Crystal, Space group, Method, Average vacancy-set energy [eV]
Y3Sc, P63/mmc, r²SCAN, 2.13
Cu2ScZn, P63/mmc, r²SCAN, 1.48